Calculated properties

r²SCAN+rVV10 predicts that Fm-3m LaSe(100) on P3112 V6C5(0001) has an interface separation energy of 2.15 J m-2, a minimum atom–atom distance between film and substrate of 2.36 Å and a ΔΦ (LaSe relative to V6C5) of -3.19 eV.
r2SCAN gives ordered TiTe0.5Se0.5 (space group P21/c) a Se 4p electron count per atom (filled states) of 4.6 and a centroid of the occupied Se 4p PDOS (EF = 0) of -4.79 eV.
r2SCAN gives Zr5C4N (space group R-3m) (remark: without LO-TO splitting) a highest Γ-point phonon frequency of 661 cm-1.
PBEsol predicts that Hg2Zn2Se3Te (space group Cm) has a minimum optical phonon frequency ω_min at the Γ point (imaginary modes negative) of 22.42 cm-1.
r²SCAN+U gives ordered ZnW0.5Mo0.5O3 (space group P21/c) an elastic stiffness C44 of 64.7 GPa, an elastic stiffness C55 of 79.5 GPa, an elastic stiffness C66 of 113 GPa, an elastic stiffness C15 of 14.6 GPa, an elastic stiffness C25 of 5.3 GPa and an elastic stiffness C35 of -11.9 GPa.
r²SCAN+U gives K4Cu2O3 (potassium copper oxide) (space group P-1) (temperature: 300) a c-axis lattice thermal conductivity at 300 K from the Boltzmann transport equation with r2SCAN+U of 0.73 W m-1 K-1.
r2SCAN predicts that Ba2YCu2InO7 (space group P4/mmm) has an average electron effective mass of 0.96 m₀.
r2SCAN predicts that interstitial H next to interstitial H in zinc-blende ZnS (space group F-43m) has an E(0/+2) - E_VBM of 0.20 eV.
r²SCAN with HSE06 band edges gives O-site Cl in PdSeO4 (space group C2/c) (site 8f at 0.02 0.23 0.08, in equilibrium with the phases into which the crystal would decompose) a formation energy (EF = Eg/2) of 2.03 eV.
r²SCAN+rVV10 predicts that CuAsCl (space group R-3m) has an electron DOS effective mass of 0.30 m₀, a conduction-band effective DOS at 300 K of 4e+18 cm⁻³, an energy separation between the two lowest conduction bands of 1.54 eV, an effective mass of a hole (m*h) of 1.0 m₀, a mdh* of 1.7 m₀ and a NV (300 K) of 5.4e+19 cm⁻³.
r²SCAN+rVV10 gives Nd2(C3H2O6)3·6H2O (space group R32) (remark: 4f levels left out) an electron affinity of the monolayer of 1.85 eV, a monolayer thickness between outermost atomic centers of 7.18 Å, a strain ε of the layer when freed from the bulk of -4.1 %, an interlayer d-spacing of the bulk of 6.89 Å and a shortest distance between atoms in adjacent layers of 1.69 Å.
r2SCAN gives intermetallic BaMgZn2Al (space group I-4m2) an elastic stiffness C11 of 88.4 GPa, an elastic stiffness C12 of 15.1 GPa, an elastic stiffness C13 of 32.3 GPa, an elastic stiffness C33 of 61.5 GPa, an elastic stiffness C44 of 33.9 GPa and an elastic stiffness C66 of 19.1 GPa.
r2SCAN gives intermetallic TiNiRh4Zn2 (space group P4/mmm) a logarithmic volume derivative of the magnetic moment of 0.98 and an incompressibility K of 212 GPa.
r2SCAN gives the Mössbauer hyperfine parameters of 99Ru in intermetallic La6CoRuIn2 (space group Fm-3m) a δIS (Ru, rel. to Ru metal) of 0.10 mm/s and a signed quadrupole coupling constant (QCC) of Ru of 0.00 mm/s.
r2SCAN predicts that Zr2AgN (zirconium silver nitride) (space group Cmcm) has a real part of the dielectric function at 633 nm of -2.9 and an imaginary relative permittivity (2nk) at 633 nm of 18.
r2SCAN gives Na3InCr2S6 (sodium indium chromium sulfide) (space group C2/m) a volume of 19 Å³/atom.
r²SCAN+U, with HSE06's ε∞ gives LuWO4 (lutetium tungsten oxide) (space group P2/c) a frequency of the highest optical mode at the Γ point (LO–TO splitting included) of 828 cm-1 and a refractive index for light polarised along the slowest principal axis of 2.20.
r²SCAN with HSE06 band edges predicts that a vacant Ca site in wollastonite-2M (CaSiO3) (site 4e at 0.03 0.12 0.25, in the growth that favours it most) has a formation energy at the VBM for charge state +2 of 2.51 eV, a formation energy at the VBM for charge state +1 of 3.34 eV, a formation energy at the VBM for charge state -1 of 5.66 eV and a formation energy at the VBM for charge state -2 of 8.18 eV.
r²SCAN and r²SCAN+rVV10 predicts that BaB2Se4 (space group Cc) has a static relative permittivity of 10.
r2SCAN gives intermetallic Mn2NbGa (space group P4/mmm) a resistivity–mean free path product along the worst axis of 14.4 ×10⁻¹⁶ Ω m² and a transport spin polarization Pt of 24 %.
PBEsol0 gives CsSnBr3 (cesium tin bromide) (space group I4/mcm) a volume of 38 Å³/atom.
r2SCAN gives Sr3Si8P14 (space group P21/c) an effective mass of electrons at an angle of 6° to the crystallographic c axis of 0.50 m₀, an effective electron mass in the b direction of 1.6 m₀ and an electron effective mass at 6° from the normal to the bc plane of 2.4 m₀.
r2SCAN gives Ca3Pd3In (space group Cmcm) a reflectivity (450 nm) of 45 %, a reflectivity (550 nm) of 48 %, a reflectivity (633 nm) of 64 % and a reflectivity (650 nm) of 66 %.
r2SCAN predicts that the (011) surface of Cu2TiS4 (copper titanium sulfide) (space group Imma) has an E_surf of 0.5 J m-2.
r2SCAN gives Zr6Al2BC (space group R-3m) a formation energy of -0.5 eV atom⁻¹.
r2SCAN gives Sr2Fe2OSe2F2 (space group I4/mmm) (at 300 K) a lattice contribution to the thermal conductivity parallel to a of 4.7 W m-1 K-1, a κph ∥ b of 4.7 W m-1 K-1 and a lattice thermal conductivity κl in the c direction of 2.1 W m-1 K-1.
r2SCAN gives LaNiN3 (space group C2/m) a B/G of 3.15, a vl of 4.44 km/s, a transverse sound velocity of 2.10 km/s, an average sound velocity of 2.36 km/s, a Debye temperature of 279 K and a glass limit of κ_lat of 0.76 W m-1 K-1.
r²SCAN+U gives Y2Mn2O7 (space group Fd-3m) a crystal density of 5.45 g/cc and a formation energy with respect to competing phases of -53 meV per atom.
r²SCAN+U predicts that Li3Ni10Mn2O16 (lithium nickel manganese oxide) (space group P2221) has a K0 of 170 GPa.
r2SCAN gives the C-F pair (C(N)–F(i)) in wurtzite GaN (space group P63mc) (remark: C_N–F_i can rearrange into a lower defect) an E(-2/0) - E_VBM of 1.32 eV.
r2SCAN predicts that Rh4Sn3P (rhodium tin phosphide) (space group Pm) has an elastic stiffness C11 of 246 GPa, an elastic stiffness C12 of 131 GPa, an elastic stiffness C13 of 113 GPa, an elastic stiffness C22 of 136 GPa, an elastic stiffness C23 of 117 GPa and an elastic stiffness C33 of 177 GPa.
r2SCAN predicts that Al10Si2O19 (space group Pm) has an elastic stiffness C46 of 1.2 GPa.